When body-centered cubic V is calculated with LDA, the unit cell volume (2 atoms) is 25.31 Å³.
We ran WC on cubic NbN and found that its cell volume is 83.92 Å³ and its number of atoms in the cell is 8.
We ran GFN1-xTB (tight binding) on wurtzite SiGe (P63mc) and found that its volume of the conventional unit cell (4 atoms) is 92.62 Å³.
We ran LDA on HfTiNiSi3 (hafnium titanium nickel silicide) (#38) and found that its unit-cell volume (Z = 2) is 171.6 Å³.
We ran r²SCAN on Ca5(AsO4)3(O2) (P63/m) and found that its unit-cell volume (44 atoms) is 577.7 Å³.
When P2 Si1 Zr6 (#189) is calculated with r2SCAN+D3(BJ)+SOC, the volume of the conventional unit cell (9 atoms) is 168.8 Å³.
When CuAl3 intermetallic (#194) is calculated with PET-OMAD-S (machine-learned potential), the unit-cell volume is 124.2 Å³, the number of atoms in the cell is 8 and the volume per atom is 15.52 Å³.
We ran r2SCAN+rVV10 on Cs3DyY2S6 (cesium dysprosium yttrium sulfide) (#12) and found that its conventional cell volume (24 atoms) is 686.6 Å³.
When CaIn2Sn2 intermetallic (#164) is calculated with PET-OMAD-S (machine-learned potential), the unit-cell volume is 144.0 Å³ and the number of atoms in the cell is 5.
We ran GGA-PBE on NbP (Fm-3m) and found that its cell volume (8 atoms) is 130.6 Å³.
We ran r²SCAN on C1 N3 Ti4 (#13) and found that its unit cell volume (Z = 2) is 154.2 Å³.
When ZnBeO2 (zinc beryllium oxide) (#29) is calculated with HSE06, the conventional cell volume (32 atoms) is 288.0 Å³.